Simulation summary

AlLa2N3 (No. 15)
functional: HSE06
theoretical bandgap: 2.6 eV

Ag2CsRb3Te4Tl2 (No. 6), constrained to the CsRb3Tl2In2Te4 lattice
functional: PBEsol
lowest zone-center optical phonon frequency (negative if imaginary): 13.98 cm-1

EuSc(BO3)2 (R-3)
functional: r²SCAN
electric field gradient Vzz at Sc: -1.66 ×10²¹ V/m²
electric field gradient asymmetry η at the scandium nucleus: 0.04
magnitude of the Sc quadrupole coupling constant: 8.83 MHz
highest Sc NQR frequency: 1.89 MHz
electric field gradient Vzz at B: 2.73 ×10²¹ V/m²
electric field gradient asymmetry η at the boron nucleus: 0.01

HgI6InV (No. 149)
functional: r²SCAN+U+rVV10
net magnetic moment μ: 0.0 Bohr magnetons per atom

KO6Rb3Se2 (No. 164)
functional: r²SCAN
E_f: -1.6 eV/atom

BSe (R-3m)
functional: the study of doping limits (r²SCAN+rVV10, against HSE06's band edges)
n-type doping limit below the CBM: 0.10 eV

Be4CsP3 (No. 123), P = 8 GPa
functional: HSE06
cell length a: 3.554 Å
lattice parameter c: 9.579 Å
ρ_calc: 3.594 g/cm3
average nearest-neighbour interatomic distance: 2.291 Å
d_min(Be–first shell): 2.116 Å
distance from Be to its farthest first-shell neighbor: 2.729 Å

tellurium-oxygen glass (33.3 at.% Te and 66.7 at.% O), vanadium substitutional on Te
functional: HSE06
remark: this method failed its lab check; a learned potential made the glass; the carrier often lies away from the defect
std. dev. of the -1/-2 charge transition level (above VBM, over sites): 0.36 eV
std. dev. of the 0/-2 charge transition level (above VBM, over sites): 0.25 eV

AgHfO5P (No. 15), for T = 300 K
functional: r²SCAN
cutoff frequency for 50% of the phonon heat transport in 100 nm grains: 124 cm-1
cutoff frequency for 90% of the phonon heat transport in 100 nm grains: 628 cm-1

O2PbSr (No. 59), constrained to the SrSnO2 lattice
functional: PBEsol
lowest zone-center optical phonon frequency (negative if imaginary): 24.60 cm-1
mean clamped-ion dielectric constant: 5.338
polarization-averaged long-wavelength refractive index: 2.310

CaSiZn (No. 63)
functional: r²SCAN+D4
average volume per atom: 21 Å³ per atom

Sr3RhSb3 (C2/m)
functional: r²SCAN+rVV10
free-carrier plasma frequency: 2.19 eV
rms band velocity at the Fermi level: 3.54 ×10⁵ m/s
ρ0 × λ: 40.0 ×10⁻¹⁶ Ω m²
ħω_p,min: 0.90 eV
ħω_p (max): 3.31 eV
best-axis ρλ: 19.3 ×10⁻¹⁶ Ω m²

A15 Mo3Sn, ε_biax = -1% in the (001) plane
functional: PBEsol
average volume per atom: 16 Å³ per atom

Al2In7K7S16 (No. 1)
functional: r²SCAN+rVV10
B0: 28 GPa

InMnPd6 (No. 123), (112) slab, outermost layer InMnPd6, subsurface InMnPd6
functional: r²SCAN
displacement of surface palladium atoms away from the middle of the slab: -0.03 Å
displacement of surface manganese atoms away from the middle of the slab: -0.12 Å
displacement of surface indium atoms away from the middle of the slab: 0.08 Å

N3WY (No. 15), native N interstitial (N(i))
functional: HSE06
remark: further charges may be stable
trap level Et − Ev (3-/-): 3.01 eV
trap depth Ec − Et (3-/-): 0.36 eV

AlF9In2 (No. 150), holes
functional: HSE06 with spin–orbit coupling
thermopower at 600 K for a doping level of 1e+18 cm⁻³: 858 uV/K
thermopower at 600 K for a doping level of 1e+19 cm⁻³: 659 uV/K
thermopower at 600 K for a doping level of 1e+20 cm⁻³: 461 uV/K
thermopower at 600 K for a doping level of 1e+21 cm⁻³: 262 uV/K

ε-Fe2N-type tungsten hemicarbide
functional: optPBE-vdW
E_f: 0.0 eV/atom
lab value: W2C (hexagonal): formation enthalpy -26.4 kJ/mol (298 K)

CaCl6Sn2 (No. 136), face: (0 0 1)
functional: PET-OMat, on slabs that it relaxed and DFT didn't
⟨γ⟩_Wulff (MLIP-only slab relaxation): 0.14 J/m²
A_hkl/A_total of the dominant {hkl} form in the Wulff construction (MLIP-only slab relaxation): 35 %
Wulff shape flatness (slabs relaxed with an MLIP only): 1
equilibrium morphology elongation from slabs optimized solely with a machine-learned force field: 1.02
ECS sphericity from surface slabs optimised with an ML potential alone: 0.96
{001} area fraction of the Wulff shape (slabs relaxed by MLIP only): 2 %

O13P4SZr2 (No. 5)
functional: r²SCAN+rVV10
B0: 74 GPa

CaMgPt2Ga2 (P-3m1)
functional: r²SCAN
E_f: -0.9 eV/atom

Cd5OS4 (No. 119)
functional: r²SCAN+rVV10
ρ_calc: 5.14 g/cm3
E_compound − E_competing phases: 52 meV per atom
cohesive energy: 3.01 eV/atom

ordered Mg0.125Cd0.875Te (No. 216), native Te interstitial (Te(i))
functional: HSE06
trap level Et − Ev (+/2+): 0.22 eV
trap depth Ec − Et (+/2+): 1.54 eV
trap level Et − Ev (0/+): 0.38 eV
trap depth Ec − Et (0/+): 1.38 eV

Np2O4F (C2/m)
functional: r²SCAN+U
E_f: -3.4 eV/atom